DFT results

With LDA, we obtain for Mn3RhAs in #115 (remark: doubtful: it relaxed to a cell whose proportions differ from the given one's by over 8%) a cell volume V (5 atoms) of 75.54 Å³.
Calculations on HgGe5Si2SbAs in #156 with r²SCAN yield a volume of the unit cell of 505.8 Å³ and a number of formula units Z of 2.
Calculations on Li3AgCr2O8 in #5 with r²SCAN yield a unit cell volume (Z = 2) of 338.5 Å³ and a volume per atom of 12.09 Å³.
With HSE, we obtain for Mg8ZnN6 in #193 a cell volume V of 371.4 Å³, a number of formula units Z of 2 and a volume per atom of 12.38 Å³.
With r²SCAN, we obtain for La2MnIrN4 in C2/m a unit cell volume (Z = 4) of 460.5 Å³.
Calculations on Ni4GeSi in #166 with optB86b-vdW yield a unit cell volume (hexagonal axes) of 231.1 Å³ and a number of formula units Z of 3.
With GFN1-xTB (tight binding), we obtain for nickel disilicide in #64 a unit cell volume (Z = 8) of 354.3 Å³ and a volume per atom of 14.76 Å³.
With SevenNet-l3i5 (machine-learned potential), we obtain for CdBH5 in #15 a cell volume V of 302.7 Å³, a number of atoms in the cell of 28 and a volume per atom of 10.81 Å³.
With vdW-DF2, we obtain for PdNiSn in #129 a cell volume V (6 atoms) of 108.8 Å³.
With r²SCAN, we obtain for Sr2BN2Cl in Pnma a cell volume V of 478.8 Å³ and a number of atoms in the cell of 24.
Calculations on ScGaN2 in P-4m2 with GGA-PBE yield a unit-cell volume of 52.94 Å³ and a number of formula units Z of 1.
With GGA-PBEsol, we obtain for Mg3CuTi4N8 in #1 (remark: doubtful: it relaxed to a cell whose proportions differ from the given one's by over 8%) a unit-cell volume (Z = 1) of 178.9 Å³ and a volume per atom of 11.18 Å³.
Calculations on Pb2SSe in #123 with rev-vdW-DF2 yield a volume of the conventional unit cell of 111.8 Å³ and a number of formula units Z of 1.
Calculations on ZnCdHfGeO6 in R3 with MACE-MPA-0+D3(BJ) (machine-learned potential) yield a unit cell volume (hexagonal axes, 30 atoms) of 335.5 Å³.
With GGA-PBEsol, we obtain for Sc2O2S in I4/mmm a volume of the unit cell of 137.5 Å³, a number of formula units Z of 2 and a volume per atom of 13.75 Å³.
Calculations on Sc4P3Se in I4/mmm with optB86b-vdW yield a volume of the conventional unit cell (16 atoms) of 301.5 Å³.